Computed values

[r2SCAN meta-GGA] SnSr3Te4 (space group Pmm2, no. 25): unit cell volume (Z = 1) = 295.6 Å³
[HSE12s] CdHf3N4 (space group Pm-3m, no. 221): conventional cell volume (Z = 1) = 94.87 Å³, volume per atom = 11.86 Å³